Calculated properties

[r²SCAN+rVV10] CuHPO3·2H2O [No. 14]: Curie Weiss temperature = -15 K
[DFT-r2SCAN] Ga3P2N [No. 156]: density = 4.589 g/cm³, mean distance to the nearest neighbour = 2.156 Å, lattice constant a = 3.648 Å, lattice constant c = 8.951 Å, mean distance from the N site to its 4 nearest neighbours = 2.119 Å
[DFT-r2SCAN] ordered LaIr2As0.5P1.5 [No. 115]: electrons per atom (filled shells, La 5d) = 2.4, band centre from the Fermi level (filled shells, La 5d) = -3.23 eV, electrons per atom (filled shells, La 4f) = 0.2, band centre from the Fermi level (filled shells, La 4f) = -2.15 eV, electrons per atom (filled shells, Ir 5d) = 7.8, band centre from the Fermi level (filled shells, Ir 5d) = -3.54 eV
[r²SCAN with HSE06 band edges] Tl3BS3 [No. 11], Be_B defect, growth conditions most conducive to defect formation (remark: further charges may be stable): formation energy with Fermi level in mid gap = 0.36 eV